Calculated properties

gallium(III) arsenate (GaAsO4) (Cmmm) by harmonic phonons in HSE06 (as a correction to r²SCAN's) -> ratio of the lowest phonon gap's upper edge to its lower (1 if there is no gap) by HSE06 1, zero-point energy by HSE06 82.7 meV per atom, vibrational entropy at 298 K by HSE06 87.0 J/(mol K), harmonic heat capacity at 298 K by HSE06 102.0 J/(mol K); vs measured: GaAsO4 (P3121): heat capacity = 118.26 J/(mol K) (298 K)